DFT results

* Sb2TeSe2 (space group R-3m): r2SCAN+rVV10 unit cell volume (hexagonal axes, Z = 3) 433.8 Å³
* Zr₄O₄TeS₃ (space group I4mm, no. 107): MACE-MPA-0+D3(BJ) (machine-learned potential) unit cell volume (24 atoms) 389.8 Å³, volume per atom 16.24 Å³
* CaSc₅V₃ (space group P4/nmm, no. 129): DFT-r2SCAN volume of the unit cell (Z = 4) 806.8 Å³
* RhCo₆Pd (space group Amm2, no. 38): DFT-PBEsol cell volume V (16 atoms) 182.8 Å³
* OsW23N48 (space group C222): DFT-r2SCAN unit-cell volume (144 atoms) 2984 Å³
* BaGa₂SiS₆ (space group P1, no. 1): r2SCAN+rVV10 volume of the conventional unit cell (10 atoms) 226.9 Å³
* WMo2O6 (space group P-31m): r2SCAN+U unit cell volume (9 atoms) 101.5 Å³
* C15 LaPt₂ (space group Fd-3m, no. 227): BEEF-vdW unit cell volume 496.1 Å³, number of formula units Z 8
* MoBe₂C₂ (space group P6₃/mmc, no. 194): r2SCANh volume of the unit cell (10 atoms) 80.00 Å³
* LaOS (space group Cmce, no. 64): DFT-r2SCAN unit-cell volume (24 atoms) 469.4 Å³
* SnGe (space group Imm2, no. 44): GFN1-xTB (tight binding) unit-cell volume (20 atoms) 570.7 Å³
* InBO₃ (space group P6₃/m, no. 176): DFT-r2SCAN unit cell volume 213.2 Å³, number of formula units Z 4
* La₂BiAs (space group P6₃/mmc, no. 194): r2SCAN+rVV10 volume of the conventional unit cell 265.9 Å³, number of atoms in the cell 8
* AuAs (space group I4/mmm, no. 139): vdW-DF3-opt2 unit cell volume 160.3 Å³, number of atoms in the cell 8
* Y2TaN3O (space group Immm): DFT-PBEsol conventional cell volume (Z = 2) 187.3 Å³
* In₄Br₇ (space group R-3m, no. 166): DFT (LDA) cell volume V (hexagonal axes, 66 atoms) 2120 Å³
* Tl₂TeCl₂Br₄ (space group I4/m, no. 87): DFT (LDA) unit cell volume (18 atoms) 514.9 Å³
* MoAl₃ (space group Immm, no. 71): DFT-r2SCAN cell volume 119.8 Å³, number of atoms in the cell 8, volume per atom 14.97 Å³
* BaAl2ZrO6 (space group P4/mmm): vdW-DF-C09 volume of the unit cell (Z = 1) 105.5 Å³
* AgAl₅ (space group C2/m, no. 12): MACE-MPA-0 (machine-learned potential) volume of the unit cell (12 atoms) 199.2 Å³
* Mg₉V₁₆O₂₅ (space group C2/m, no. 12): r2SCAN+U unit-cell volume (Z = 2) 981.0 Å³
* cubic BaF₂: PBEsol+D3(BJ) unit-cell volume (Z = 4) 225.8 Å³, volume per atom 18.82 Å³
* InGaS₂ (space group R3m, no. 160): rVV10 cell volume (hexagonal axes) 593.4 Å³, number of formula units Z 6, volume per atom 24.72 Å³
* InGa₂AlSb₄ (space group P-42m, no. 111): PET-MAD-S 1.6 (machine-learned potential) unit cell volume (8 atoms) 244.5 Å³, volume per atom 30.56 Å³
* CdSnO₃ (space group Pnma, no. 62): PBE+D3 conventional cell volume 253.9 Å³, number of atoms in the cell 20
* Ba₂Al₃InO₈ (space group P3, no. 143): DFT-PBEsol conventional cell volume 219.9 Å³, number of formula units Z 1
* PtCu₂Zn (space group P4/mmm, no. 123): DFT-r2SCAN unit-cell volume (Z = 1) 51.48 Å³
* HfZr₂S₅Se (space group P3m1, no. 156): rVV10 cell volume (Z = 1) 211.0 Å³, volume per atom 23.45 Å³
* TbCuSeS (space group P21/c): DFT-HSE06 unit cell volume 317.1 Å³, number of atoms in the cell 16, volume per atom 19.82 Å³
* Ti₄AgAl₃ (space group I4/mmm, no. 139): DFT-PBEsol unit cell volume 253.5 Å³, number of formula units Z 2, volume per atom 15.85 Å³
* AgNCO (space group P21/m): PET-MAD-S 1.6+D3(BJ) (machine-learned potential) unit cell volume (Z = 2) 112.4 Å³
* B2 ZrRh: DFT (LDA) unit cell volume 33.66 Å³, number of atoms in the cell 2